First-principles data

When NaLiNbCl6 (P-31c, trigonal) is calculated with r²SCAN+rVV10, the site-projected magnetic moment of Nb is 0.64 μB.

When SrPO3F (P21/c) (at 600 K) is calculated with r²SCAN, the κ_ph ∥ b is 1.3 W/(m·K).

We ran r²SCAN + spin-orbit coupling on TiMnB (P-62m) and found that its local orbital moment on Ti for spin quantisation along the c axis is -0.004 μB and its Ti orbital moment for magnetization along the a axis is -0.005 μB.

We ran a learned potential, harmonic, on a structure that the potential relaxed and DFT didn't on (CH7N4)2(C3H2N8) (P2_1, monoclinic) and found that its MLIP-predicted lowest ω_opt(Γ) (< 0 if imaginary) is 23 cm⁻¹, its maximum phonon frequency at Γ from a machine-learned interatomic potential (no NAC) is 3609 cm⁻¹, its lowest phonon frequency at cell-doubling wavevectors from a machine-learning potential (negative if imaginary) is 13 cm⁻¹, its wavenumber of the largest imaginary mode from a machine-learned force field (written as negative, 0 if absent) is 0 cm⁻¹, its upper limit of the phonon spectrum predicted by an ML potential is 3612 cm⁻¹ and its first moment of the normalised phonon DOS from a machine-learned potential is 1182 cm⁻¹.

When GdIrBr6 (C2, monoclinic) is calculated with r²SCAN+rVV10, the E_form is -1.2 eV/atom.

When Y2NiRu3 (R-3m, rhombohedral) is calculated with r²SCAN, the ratio of absorption cross-section to particle volume for a small sphere suspended in water at wavelengths of 400 to 700 nm is 12 μm²/μm³ and the ratio of absorption cross-section to particle volume for a small sphere suspended in water at wavelengths of 700 to 1350 nm is 2.5 μm²/μm³.

We ran HSE on a Pb dopant on a Si site in N0.5714Si0.4286 glass (mean over sites) (remark: this method failed its lab check in oxides; a learned potential made the glass; the carrier often lies away from the defect) and found that its trap level E_t − E_v (1+/0) is 0.46 eV and its trap depth E_c − E_t (1+/0) is 3.75 eV.

When NH4GaF4 (I4/mcm, tetragonal) is calculated with r²SCAN+rVV10 (remark: has imaginary modes), the frequency of the most unstable phonon mode is -449 cm⁻¹, the maximum phonon frequency is 3498 cm⁻¹ and the highest long-wavelength LO phonon frequency ω_LO is 3498 cm⁻¹.

When LaCm3(PO4)4 (Cm) is calculated with r²SCAN, the average La Bader charge is 2.29 e, the average Bader charge of Cm is 2.26 e, the average P Bader charge is 3.88 e and the average O Bader charge is -1.54 e.

We ran r²SCAN on MgRhAs (P4/nmm) and found that its site-projected magnetic moment of Rh is 0.18 μB.

We ran r²SCAN on Cs2U3RuO12 (R-3m, rhombohedral) and found that its electron effective mass in the ab plane is 6.1 m_e and its electron effective mass along [001] is 1.8 m_e.

When La4CoSn8 (Pmm2, orthorhombic) is calculated with r²SCAN, the magnitude of the Co spin magnetic moment with spin-orbit coupling is 1.35 μB.

When Y3ScPd12 (P4/mmm, tetragonal) is calculated with r²SCAN (remark: metallic, and in good metals electrons carry most of the heat), the ratio of bulk to shear moduli (K/G) is 2.43, the compressional wave velocity is 4.74 km/s, the transverse acoustic velocity is 2.44 km/s, the average acoustic velocity is 2.73 km/s, the T_D is 318 K and the amorphous limit of the lattice thermal conductivity is 0.82 W/(m·K).

When V2Ru (P-3m1, trigonal) is calculated with MACE-MPA-0 (machine-learned potential), the C44 is 104.0 GPa, the Poisson's ratio (Voigt–Reuss–Hill average) is 0.330, the polycrystalline P-wave velocity is 6.700 km/s, the S-wave velocity of the polycrystalline material is 3.375 km/s and the θ_D from elastic constants is 472.6 K.

When C4H10N2O2 (Pnma, orthorhombic) (-0.8% biaxial strain in the (100) plane) is calculated with PBEsol+D3, the calculated E_gap is 4.4 eV.

When C4H4N6Te5 (P2_1/c, monoclinic) is calculated with HISS+SOC, the calculated E_gap is 1.5 eV.

We ran r²SCAN on Lu5Ga3O (I4/mcm) and found that its 5d-projected local density of states at the Fermi level per eV per lutetium atom is 0.17, its 4f-projected local density of states at the Fermi level per eV per lutetium atom is 0.001, its 4s-projected local density of states at the Fermi level per eV per gallium atom is 0.003, its 4p-projected local density of states at the Fermi level per eV per gallium atom is 0.073 and its 2p-projected local density of states at the Fermi level per eV per oxygen atom is 0.019.

We ran r²SCAN+rVV10 on layered LiNbO2 (0001) on top of trigonal SnS2 (0001) and found that its work of separation (WoS) is 0.841 J/m^2, its shortest nearest-neighbour distance across the interface is 2.41 Å and its interface dipole barrier is -3.69 eV.

When NaCa2C3H (P4/mbm, tetragonal) is calculated with r²SCAN, the hole effective mass m_h* in the (001) plane is 0.49 m_e and the hole effective mass along the c axis is 1.7 m_e.

When orthorhombic HfTe5 (010) on top of cubic PoO2 (111) is calculated with r²SCAN+rVV10, the shortest nearest-neighbour distance across the interface is 3.40 Å and the interface dipole barrier is -0.607 eV.

We ran PBE0 on Mg2SnGeO6 (C2/m, monoclinic) and found that its calculated min. direct gap is 4.997 eV.

When a (110) film of AuBi (about 10 Å thick, with Pd for the outermost Au) is calculated with HSE, the near-Fermi-level density of states (DOS, window half-width ≈ 0.2 eV) is 0.572 states/eV per atom.

When a random alloy of SrZr0.25Ru0.75O3 (Pnma) is calculated with r²SCAN, the mean nearest-neighbour Zr–O distance is 2.07 Å and the mean nearest-neighbour Ru–O distance is 2.00 Å.

We ran PBE0 on an O dopant on a N site next to a N vacancy in AlN and found that its metastable trap level E_t − E_v (3+/2+) is 0.80 eV.